First-principles data

When PuC10O2N2H10Cl4 in P-1 is calculated with HSE06, the calculated direct gap Eg^dir is 3.06 eV. When ScSbPo3 in R3m is calculated with HSE06+D3, the calculated direct gap Eg^dir is 0.30 eV, the calculated density is 8.50 g/cc and the energy relative to competing phases is 12 meV atom⁻¹. We ran HSE06 on Dy2OS2 in Pnma (remark: 4f levels left out) and found that its calculated direct gap Eg^dir is 3.14 eV and its calculated SOC-corrected band gap is 3.12 eV. When MgAs2O6 in P-31m is calculated with GW (G0W0 from r2SCAN), the calculated direct gap Eg^dir is 6.34 eV, the QP renormalization factor Z_VBM is 0.79, the QP renormalization factor Z_CBM is 0.84, the calculated SOC-corrected band gap is 6.21 eV and the calculated minimum direct band gap with spin-orbit coupling is 6.34 eV.